Crystal & Symmetry & Method & Result \\
\hline
Mg5ZnS4TeSe & Pm & PET-MAD-S 1.6 (machine-learned potential) & unit cell volume (Z = 1) 291.2 Å³ \\
V3Au2AgO12 & No. 15 & r²SCAN+U & unit-cell volume 1107 Å³; number of atoms in the cell 72; volume per atom 15.37 Å³ \\
Mo6Fe7Co4C5 & C2/m & GGA-PBE & cell volume V 469.9 Å³; number of formula units Z 2 \\
Ni3Pt4Al & P4/mmm & r²SCAN & conventional cell volume 106.6 Å³; number of atoms in the cell 8; volume per atom 13.33 Å³ \\
NbTaB & No. 63 & r²SCAN & unit cell volume (12 atoms) 164.2 Å³ \\
L21 AlCo2Ti & - & SevenNet-l3i5 (machine-learned potential) & cell volume V (16 atoms) 198.7 Å³ \\
RuTiGe & No. 129 & GGA-PBEsol & conventional cell volume (Z = 2) 94.43 Å³; volume per atom 15.74 Å³ \\
Au3RbPI & No. 156 & GGA-PBE & unit-cell volume 212.0 Å³; number of atoms in the cell 6 \\